First-principles data

Pb2ZrTiO6 (I4mm), holes / r²SCAN + spin-orbit coupling / Seebeck coefficient at 300 K (doping 1e+18 per cm³) 495 μV/K / Seebeck coefficient at 300 K (doping 1e+19 per cm³) 299 μV/K / Seebeck coefficient at 300 K (doping 1e+20 per cm³) 123 μV/K / Seebeck coefficient at 300 K (doping 1e+21 per cm³) 35 μV/K
ordered MnCoNiSn0.5Ge0.5 (P-4m2, #115) / r²SCAN / largest atomic moment 3.80 μB / magnetisation 1.34 T / size of the spin polarisation at Fermi level 32 % / lead of parallel spins over the best other order 97 meV per magnetic atom
Cu1 Si4 Ti2 (Cmcm, #63) / r²SCAN / reflectance (450 nm) 51 % / reflectance (550 nm) 52 % / reflectance (633 nm) 53 % / reflectance (650 nm) 54 %
Cs1 K5 O9 Ru2 (Pnma, #62) / r²SCAN / mean Bader basin volume (Cs) 37.1 Å³ / mean Bader basin volume (K) 19.4 Å³ / mean Bader basin volume (Ru) 12.2 Å³ / mean Bader basin volume (O) 17.6 Å³
film of R-3c Al2O3(01-12) on R-3c Ga2O3(01-12), fit 2 / r²SCAN+rVV10 with HSE06 band edges / valence offset (film less substrate) -0.642 eV / conduction offset (film less substrate) 2.92 eV; vs lab value: the interface of Al2O3 with Ga2O3: conduction band offset = 3.16 eV (Al2O3's edge is the higher, sputtered Al2O3, type II, XPS and REELS gaps); the interface of Ga2O3 with Al2O3: valence band offset = 0.48 eV (in size, film on (-201) Ga2O3, XPS)
In1 Ir2 Sc1 (P4/mmm, #123) / HISS+SOC / computed band gap 0.00 eV
Nb2 Ti6 V1 Zn3 (Cmmm, #65), biaxial ε∥ = -1.2%, (001) plane / GGA-PBEsol / lowest optical phonon at the zone centre (negative if imaginary) 50.19 cm⁻¹
Cr2MoSiO6 (P1) / r²SCAN+U / energy above hull 175 meV/atom / density 5.39 g/cm³